Computed values

When YCu3Pd4O12 (space group Im-3) is calculated with r2SCAN+U, the distance to the convex hull is 51 meV atom⁻¹, the D(EF) is 0.24 per eV per atom, the bare Sommerfeld coefficient is 11.6 mJ/(mol K²) and the theoretical density is 7.09 g/cm³.
We ran r2SCAN+rVV10 on NpRhRbSe3 (space group P21/m, #11) and found that its distance to the convex hull is 103 meV atom⁻¹, its crystal binding energy relative to isolated atoms is 4.52 eV atom⁻¹, its D(EF) is 0.32 per eV per atom, its bare Sommerfeld coefficient is 4.56 mJ/(mol K²), its theoretical density is 6.32 g/cm³ and its formation energy per atom including spin-orbit coupling is -1.221 eV atom⁻¹.